Formula	Symmetry	Method	Remark	Result	experiment
CsPbCuF₆	C2/m	r2SCAN+U	-	energy above hull (E_hull) 22 meV atom⁻¹; mass density 5.23 g/cc; formation enthalpy with spin-orbit coupling -2.334 eV per atom	-
CdBeSe₂	I4̄2d	r²SCAN	-	energy above hull (E_hull) 29 meV atom⁻¹; E_coh 3.30 eV per atom; mass density 5.23 g/cc	-
NaSr₂BiS₄	Imma	r2SCAN+rVV10	-	energy above hull (E_hull) 46 meV atom⁻¹; E_coh 4.13 eV per atom; mass density 4.42 g/cc; formation enthalpy with spin-orbit coupling -1.600 eV per atom	-
Nd₃NiAlS₇	P6₃	r²SCAN	4f levels left out	energy above hull (E_hull) 0.0 meV atom⁻¹; mass density 4.71 g/cc; net magnetic moment excluding 4f moments 0.00 μB per formula unit	-
CuPd3F9	Cc	r²SCAN	-	energy above hull (E_hull) 136 meV atom⁻¹; E_coh 3.25 eV per atom; mass density 4.82 g/cc	-
Rb₂LiPbF₆	R3̄m	r²SCAN	-	energy above hull (E_hull) 43 meV atom⁻¹; E_coh 3.86 eV per atom; mass density 4.69 g/cc; formation enthalpy with spin-orbit coupling -2.714 eV per atom	-
LuFe₂O₄	P1	r2SCAN+U	-	energy above hull (E_hull) 20 meV atom⁻¹; mass density 6.74 g/cc	-
Rb₆H₅Cl	C2/m	r2SCAN+rVV10	-	energy above hull (E_hull) 11 meV atom⁻¹; E_coh 2.10 eV per atom; mass density 2.72 g/cc	-
Tl₅Te₂I	I4/mcm	r2SCAN+rVV10	-	energy above hull (E_hull) 0.0 meV atom⁻¹; E_coh 2.73 eV per atom; mass density 8.49 g/cc; formation enthalpy with spin-orbit coupling -0.388 eV per atom	formation enthalpy -301.1 kJ/mol (298 K, EMF)
K5AuP2	P63/mmc	r2SCAN+rVV10	-	energy above hull (E_hull) 0.0 meV atom⁻¹; E_coh 2.43 eV per atom; mass density 2.98 g/cc; formation enthalpy with spin-orbit coupling -0.491 eV per atom	-
Ca₅PaN₅	C2/m	r²SCAN	-	energy above hull (E_hull) 33 meV atom⁻¹; E_coh 5.02 eV per atom; mass density 4.53 g/cc; formation enthalpy with spin-orbit coupling -1.323 eV per atom	-
NiCrO₃	P1̄	r2SCAN+U	-	energy above hull (E_hull) 41 meV atom⁻¹; mass density 5.50 g/cc	-